Compound, Functional, Remark, Result
film of Bi2Se3(0001) on BaMg2Bi2(0001), r2SCAN+rVV10, -, work of separation 0.47 J/m²; shortest distance across 2.80 Å
film of Au(111) on SrAs(10-10), r2SCAN+rVV10, this method failed a lab check: work of separation, work of separation 1.61 J/m²
C2/m TaSb2(10-1) on I4/mmm Sr4As2O(001), r2SCAN+rVV10, this method failed a lab check: work of separation, work of separation 0.84 J/m²
F-43m CuBr(110) on Fm-3m CaF2(110), r2SCAN+rVV10, -, work of separation 0.28 J/m²; shortest distance across 2.08 Å; interface dipole 1.60 eV
"film of Ca(111) on LaMg2(111), coincidence cell 2", r2SCAN+rVV10, -, work of separation 1.28 J/m²; shortest distance across 3.18 Å; contact potential -0.867 eV
"P63mc GaN(0001)B on P-3m1 ZrS2(0001), fit 2", r2SCAN+rVV10, -, work of separation 0.717 J/m²; shortest distance across 2.29 Å; interface dipole -0.154 eV
film of HfN(100) on CaMg2N2(0001), r2SCAN+rVV10, this method failed a lab check: work of separation, work of separation 1.34 J/m²
Sn(100) on a Zr-ended Zr2SnC(0001) (211 MAX type) substrate, r2SCAN+rVV10, -, work of separation 3.13 J/m²; work of adhesion (at most twice the metal's surface energy) 1.19 J/m²; contact angle 0 degrees; spacing 2.54 Å
film of AlN(11-20) on Si(110), r2SCAN+rVV10, -, work of separation 2.28 J/m²; shortest distance across 1.80 Å; interface dipole -1.39 eV
film of MgO(100) on Na3OCl(100), r2SCAN+rVV10, -, work of separation 0.501 J/m²; shortest distance across 2.14 Å; interface dipole 0.665 eV
R3m KNO3(11-20) on F-43m ZnTe(110), r2SCAN+rVV10, -, work of separation 0.318 J/m²; shortest distance across 2.20 Å; interface dipole -1.53 eV
Ru(0001) on a MgF2(101) (rutile type) substrate, r2SCAN+rVV10, this method failed a lab check: a work of adhesion's change between two substrates, work of separation 0.71 J/m²; work of adhesion (at most twice the metal's surface energy) 0.71 J/m²; contact angle 141 degrees
film of MgCl2(0001) on CdZnTe2(112) [zincblende (110)], r2SCAN+rVV10, -, work of separation 0.139 J/m²; shortest distance across 3.67 Å; interface dipole -0.0547 eV
film of YPt3(110) on Gd2Ti2O7(110), r2SCAN+rVV10, this method failed a lab check: work of separation, work of separation 1.31 J/m²
film of rhombohedral GeTe(11-20) on MgO(100), r2SCAN+rVV10, -, work of separation 0.36 J/m²; shortest distance across 3.20 Å; interface dipole 0.14 eV
film of RbHoO2(10-14) on CuInSe2(101), r2SCAN+rVV10, -, work of separation 0.508 J/m²; shortest distance across 1.82 Å; interface dipole -1.66 eV
film of cubic CdS(111)A on CdAs2(100), r2SCAN+rVV10, -, work of separation 0.70 J/m²; shortest distance across 2.29 Å; interface dipole 0.44 eV
La(111) on WB(112) (α-MoB structure), r2SCAN+rVV10, -, work of separation 3.17 J/m²; work of adhesion (at most twice the metal's surface energy) 1.70 J/m²; contact angle 0 degrees; spacing 2.22 Å
R3c Ag3AsSe3(11-20) on P42/mnm TiO2(110), r2SCAN+rVV10, -, work of separation 0.41 J/m²; shortest distance across 2.35 Å; interface dipole -0.15 eV
film of LaAsTe(001) on La2Zr2O7(110), r2SCAN+rVV10, -, work of separation 0.72 J/m²; shortest distance across 2.25 Å; interface dipole 0.72 eV
film of hexagonal La(0001) on Cr(111), r2SCAN+rVV10, -, work of separation 3.05 J/m²; shortest distance across 2.69 Å; contact potential -0.35 eV
film of SiO2(001) [P41212] on YAlO3(100), r2SCAN+rVV10, -, work of separation 1.84 J/m²; shortest distance across 1.61 Å; interface dipole 0.51 eV
film of hexagonal CdSe(0001)A on MnTiO3(0001), r2SCAN+rVV10, -, work of separation 0.79 J/m²; shortest distance across 2.40 Å; interface dipole 1.32 eV
Fm-3m Na2S(111) on F-43m GaP(111)B, r2SCAN+rVV10, -, work of separation 0.93 J/m²; shortest distance across 2.21 Å; interface dipole -1.93 eV
film of LaOS(111) on BaBr2(001), r2SCAN+rVV10, -, work of separation 0.53 J/m²; shortest distance across 2.62 Å; interface dipole -0.69 eV
"film of AgScSe2(0001) on YOF(0001), coincidence cell 2", r2SCAN+rVV10, -, work of separation 0.504 J/m²; shortest distance across 2.68 Å; interface dipole -0.0339 eV
C2/m Ta2Te3(20-1) on R3m Sb2TeSe2(0001), r2SCAN+rVV10, this method failed a lab check: work of separation, work of separation 0.27 J/m²
R-3m PtCoO2(11-20) on Fm-3m TaC(100), r2SCAN+rVV10, -, work of separation 2.26 J/m²; shortest distance across 2.15 Å; contact potential 1.26 eV
P-4m2 InGaSb2(100) [zincblende (110)] on R-3m CuAlO2(01-12), r2SCAN+rVV10, -, work of separation 0.404 J/m²; shortest distance across 2.41 Å; interface dipole 0.107 eV
Fd-3m LaNi2(100) on P-1 Nb2Se9(001), r2SCAN+rVV10, this method failed a lab check: work of separation, work of separation 2.98 J/m²
"film of Li(110) on Cu3Al(100), coincidence cell 2", r2SCAN+rVV10, -, work of separation 1.93 J/m²; shortest distance across 2.39 Å; contact potential -1.67 eV
film of PdAs2(110) on MgGeO3(010), r2SCAN+rVV10, this method failed a lab check: work of separation, work of separation 0.49 J/m²